* Ge$_2$Si$_3$C$_2$ (R3m), at 4.5 gigapascals: r2SCAN+rVV10 DOS within ~0.4 eV of E$_F$ 0.138 states/eV per atom
* La4Ir2Sn3Ge2 (C2/m): r²SCAN bulk modulus 74 GPa
* sillenite Bi$_{12}$SiO$_{20}$: r²SCAN (remark: signs depend on the cell's orientation) Pockels tensor component r$_{41}$ -2.21 pm/V
* BaCu$_4$S$_4$ (I4/m): r²SCAN bulk modulus 77 GPa